DFT results

Compound	Symmetry	Case	Functional	Remark	Result	expt.
NbLiCl6	R-3	missing Cl atom (v_Cl)	r2SCAN+rVV10 with HSE06 band edges	further charges may be stable; The perfect crystal gains by a distortion that a defect or a carrier set off in another calculation, so it is probably unstable at 0 K, and these numbers are for the undistorted form	zero phonon line (hole capture at charge 0) 2.31 eV; relaxation energy (hole capture at charge 0) 0.55 eV; mean phonon energy (hole capture at charge 0) 37 meV; lower bound on the Huang Rhys factor (hole capture at charge 0) 14.7; classical barrier to nonradiative capture (hole capture at charge 0) 1.43 eV; emission peak if radiative (hole capture at charge 0) 1.77 eV	-
Fm-3m K2Te (111) on R-3m Ba3V2O8 (0001)	-	-	r2SCAN+rVV10 with HSE06 band edges	-	valence offset (film less substrate) 2.73 eV; conduction offset (film less substrate) 0.170 eV	-
Al4PtIr3	P4/mmm	-	r2SCAN meta-GGA	-	states at Fermi level with spin-orbit coupling 0.18 per eV per atom; cohesive energy with spin-orbit coupling 5.82 eV/atom	-
CdPt2Si2	C2/m	-	DFT (PBEsol)	-	lowest optical phonon at the zone centre (negative if imaginary) 60.81 cm⁻¹	-
SrMnS2O8	R-3	-	r2SCAN+U	-	effective density of valence states at 300 K 3.8e+20 per cm³; distance to the next valence band of its spin 0.12 eV; distance to the valence top of the other spin 1.33 eV	-
CaCuGeO4·H2O	P2_1/c	-	r2SCAN meta-GGA	-	mean electron mass 20.00 m_e	-
Ca4GeP4	P42/nmc	Ge on Ca's site, in the growth that favours it most	r2SCAN with HSE06 band edges	further charges may be stable	formation energy with Fermi level at valence band top (charge +2) 0.77 eV; formation energy with Fermi level at valence band top (charge 0) 1.68 eV	-
BaSn2O3	C2/c	(010) surface, ending in Ba over O, from the bulk band edges	r2SCAN meta-GGA	-	surface ionization energy 1.98 eV	-
CoBa2F6	Cmce	absolute temperature 300 K	r2SCAN+U	-	median free path (heat carriers) 16 nm; median speed (heat carriers) 2.2 km/s; median lifetime (heat carriers) 5.5 ps	-
Mn8Mo9Nb3C4	R32	double counting: fixed, bands: r2scan, kelvin: 600	r2SCAN+DMFT at 600 K with a fixed double counting	-	magnetic ions' share of the states at the poorer edge of the gap by DMFT, taken as 0 if there is no gap or a wide band sets it 0.00 %	-
HgAg2SiSeTe3	P1	-	TPSS	doubtful: it includes the strain energy of another functional's geometry	energy relative to the Cm order with 67% unlike pairs 43.33 meV/atom	-
AlPO4	P6222	electrons	r2SCAN+SOC	-	Seebeck coefficient at 900 K (doping 1e+18 per cm³) -559 μV/K; Seebeck coefficient at 900 K (doping 1e+19 per cm³) -362 μV/K; Seebeck coefficient at 900 K (doping 1e+20 per cm³) -179 μV/K	-
Mg2SiO4	Fd-3m	+3% uniaxial strain along [111], other dimensions held	r2SCAN meta-GGA	-	theoretical smallest direct gap 5.598 eV	unstrained Mg2SiO4 (forsterite, Pnma): optical gap = 7.5 eV (single crystal, onset of absorption, possibly excitonic, band gap may be higher, optical transmission)
C20H30Br2Th	Fmm2	-	r2SCAN+rVV10	-	energy above hull 60 meV/atom; cohesive energy 4.64 eV/atom; density 2.10 g/cm³; formation energy with spin-orbit coupling -0.234 eV/atom	-
CaMoO6Se	P-1	-	r2SCAN meta-GGA	-	elastic constant (C11) 112 GPa; elastic constant (C12) 49.5 GPa; elastic constant (C13) 37.0 GPa; elastic constant (C22) 245 GPa; elastic constant (C23) 35.0 GPa; elastic constant (C33) 96.4 GPa	-
InScO3	R-3	-	r2SCAN meta-GGA	-	strongest Raman line 408 cm-1; strongest Raman line percent of area 33; strongest Raman line efficiency 130 ×10⁻⁹ per cm per sr; total Raman efficiency 400 ×10⁻⁹ per cm per sr; mean electronic permittivity 4.32	-
GaFeMn2N	C2/m	-	r2SCAN meta-GGA	-	bulk modulus 128 GPa	-
PtGeSe	Pca2_1	-	r2SCAN meta-GGA	signs depend on the cell's orientation	Pockels coefficient (r23) -0.92 pm/V; Pockels coefficient (r33) -0.72 pm/V; Pockels coefficient (r51) 0.44 pm/V; Pockels coefficient (r13) 0.23 pm/V; Pockels coefficient (r42) -0.22 pm/V	-
Bi2GeTe4	R-3m	-	r2SCAN with spin-orbit coupling	-	inversion energy by r2SCAN (negative if inverted) -0.37 eV	-
C22H24N2O8	P-1	-	r2SCAN+rVV10	-	bulk modulus 16 GPa	-
UHBr2	P63/mmc	-	r2SCAN+rVV10 shifted to the HSE06 gap	-	refractive index at 589 nm (across c) 2.48; refractive index at 589 nm (along c) 2.16	-
RhPdTeO6	P-31c	-	r2SCAN meta-GGA	-	log moment slope with log volume 2.46; hydrostatic bulk modulus 144 GPa	-
Pd2BaGe	Cmcm	-	r2SCAN meta-GGA	-	unscreened plasma energy of free electrons 3.87 eV; least unscreened plasma energy over polarisations 1.33 eV; lowest plasmon 10.04 eV; sunlight absorbed by an opaque piece 48 %; daylight through a 10 nm film 38 %; width of hyperbolic range 0.33 eV	-
non-crystalline O0.6Ga0.4	-	missing O atom (v_O), mean value for the sites sampled	HSE06 hybrid DFT	this method missed its lab check; a learned potential made the glass	vertical level above valence band (charge -1 to 0) 2.69 eV; vertical level below conduction band (charge -1 to 0) 1.07 eV; vertical level above valence band (charge -2 to -1) 2.79 eV; vertical level below conduction band (charge -2 to -1) 0.98 eV	-